First-principles data

Formula; Space group; Functional; Remark; Result
lithium yttrium scandium selenide (Li2YScSe4); P2/m, No. 10; BLYP; -; "unit cell volume 186.4 Å³; number of formula units Z 1"
lanthanum gold silicide (La2AuSi3); P-6m2, No. 187; r2SCAN meta-GGA; -; volume of the unit cell (6 atoms) 135.8 Å³
AuC4N3; Ima2; rVV10; doubtful: it relaxed to a cell whose proportions differ from the given one's by over 8%; "conventional cell volume 486.4 Å³; number of atoms in the cell 32"
Ba2CoSbO6; C2/c, No. 15; PBE+U; -; "unit cell volume 550.8 Å³; number of atoms in the cell 40; volume per atom 13.77 Å³"
wurtzite indium antimonide; P6_3mc, No. 186; r2SCAN meta-GGA; -; volume of the conventional unit cell (4 atoms) 141.0 Å³
CsLi(N3)(OH); Pnma, No. 62; r2SCAN meta-GGA; -; unit cell volume (28 atoms) 451.1 Å³
La2Zr2O5Te2; I4/mmm, No. 139; HSE06 hybrid DFT; -; "volume of the unit cell 462.2 Å³; number of formula units Z 2; volume per atom 21.01 Å³"
intermetallic Zr2Co; C2/m, No. 12; r2SCAN meta-GGA; -; "unit cell volume (12 atoms) 224.5 Å³; volume per atom 18.71 Å³"
KHgSb; P63/mmc; HSEsol; -; unit cell volume (Z = 2) 203.3 Å³
KNa2PO4; I-42m; LAK; -; "cell volume V 217.6 Å³; number of formula units Z 2; volume per atom 13.60 Å³"
intermetallic Ca2AuZn3; R-3m, No. 166; rVV10; -; "unit cell volume (hexagonal axes) 371.7 Å³; number of atoms in the cell 18"
Hg3BiClI2; Pm, No. 6; r2SCAN meta-GGA; -; cell volume (7 atoms) 264.3 Å³
Y3PdNiCuSi3; P-6; SevenNet-0 (machine-learned potential); -; volume of the unit cell (9 atoms) 161.9 Å³
nickel chromium sulfide (NiCr2S4); C2/m, No. 12; r2SCAN meta-GGA; -; cell volume (Z = 2) 226.0 Å³
vanadium chromium hydride (VCrH); Cm, No. 8; DFT (PBE); -; "conventional cell volume 54.30 Å³; number of atoms in the cell 6"
lead iron molybdenum oxide (Pb2FeMoO6); I4/m, No. 87; DFT (PBEsol); -; unit cell volume (Z = 2) 247.2 Å³
intermetallic Ir21Al2Cd; Immm, No. 71; PET-MAD-S 1.6 (machine-learned potential); -; volume of the unit cell (48 atoms) 686.3 Å³
tantalum molybdenum oxide (Ta3MoO8); I4/mmm, No. 139; r2SCAN meta-GGA; -; volume of the unit cell (24 atoms) 245.1 Å³
potassium silver gold arsenide (K3Ag2AuAs2); P2_1/m, No. 11; HSE06 hybrid DFT; -; cell volume V (Z = 2) 455.4 Å³
barium platinum telluride (BaPtTe); Cmcm, No. 63; r2SCAN meta-GGA; -; "unit cell volume 350.5 Å³; number of atoms in the cell 12; volume per atom 29.21 Å³"
MgGe2ZnO4; Cmmm, No. 65; DFT (PBE); -; "unit cell volume 191.4 Å³; number of atoms in the cell 16"
lithium manganese oxide (Li4Mn5O11); P-1, No. 2; r2SCAN+U; -; "unit cell volume 375.2 Å³; number of formula units Z 2; volume per atom 9.380 Å³"
tungsten vanadium tantalum carbide (WV2TaC4); R3m, No. 160; SOGGA11; -; "unit cell volume (hexagonal axes, 24 atoms) 244.5 Å³; volume per atom 10.19 Å³"
silver aluminum sulfide; R3m, No. 160; DFT (PBEsol); -; "conventional cell volume (hexagonal axes) 215.7 Å³; number of formula units Z 3"